formula & space group & method & remark & result \\
\hline
orthorhombic F₂₂Hf₃Sr₅ & P2₁2₁2, No. 18 & DFT-HSE06 & - & calculated least direct gap 8.71 eV; calculated band gap with spin-orbit coupling 8.69 eV; calculated least direct gap with spin-orbit coupling 8.69 eV \\
tetragonal CoO₅Sr₃ & I4/mcm, No. 140 & DFT-HSE06 & - & calculated least direct gap 2.08 eV \\
monoclinic CdGe₂NiO₆ & C2/c, No. 15 & DFT-HSE06 & - & calculated least direct gap 3.34 eV \\
monoclinic AgCrS₄Ti & Cm, No. 8 & DFT-r2SCAN & - & calculated least direct gap 0.51 eV \\
Ba2AgAs & R-3m & r2SCAN+rVV10 & - & calculated least direct gap 0.89 eV \\
orthorhombic La₂OS₂ & Pnma, No. 62 & DFT-r2SCAN & - & calculated least direct gap 2.54 eV \\
trigonal F₉Mn₂NiTl₃ & P3̄m1, No. 164 & DFT-HSE06 & - & calculated least direct gap 4.55 eV; calculated band gap with spin-orbit coupling 4.41 eV \\
monoclinic Ho₂(CO₃)(OH)₄ & P2₁/c, No. 14 & DFT-HSE06 & 4f levels left out & calculated least direct gap 7.02 eV \\
cubic Cu₃O₁₂Ru₄Sr & Im3̄, No. 204 & DFT-HSE06 & - & calculated least direct gap 0.86 eV \\
triclinic O₇S₂Zn & P1̄, No. 2 & DFT-HSE06 & - & calculated least direct gap 7.00 eV; calculated band gap with spin-orbit coupling 7.00 eV \\
triclinic Gd₇Ni₈O₁₆Ti & P1̄, No. 2 & DFT-HSE06 & - & calculated least direct gap 1.48 eV; density 6.43 g/cm³; energy above competing phases 202 meV/atom \\
monoclinic Ag₆F₄O & Cc, No. 9 & DFT-HSE06 & - & calculated least direct gap 1.25 eV; calculated band gap with spin-orbit coupling 1.02 eV \\